DFT results

anisotropic Eliashberg theory in r2SCAN run on V₃W₆Mo₂ in #12 finished: Tc (anisotropic Eliashberg, r2SCAN) = 0.0 K
anisotropic Eliashberg theory in r2SCAN run on Ti8C5 in R-3m finished: Tc (anisotropic Eliashberg, r2SCAN) = 0.0 K
anisotropic Eliashberg theory in r2SCAN run on Cu₂Al in #63 finished: Tc (anisotropic Eliashberg, r2SCAN) = 0.0 K
anisotropic Eliashberg theory in r2SCAN run on Hf₄N₃ in #166 finished: Tc (anisotropic Eliashberg, r2SCAN) = 3.4 K
anisotropic Eliashberg theory in r2SCAN run on TbPtIn₅ in #123 finished: Tc (anisotropic Eliashberg, r2SCAN) = 0.3 K